orthorhombic Nb$_{3}$B$_{4}$(001)/CrB-type TaB(010) | r2SCAN+rVV10 | work of separation 7.94 J m⁻² | shortest distance across the interface 2.56 Å | contact potential difference V$_{CPD}$ -0.307 eV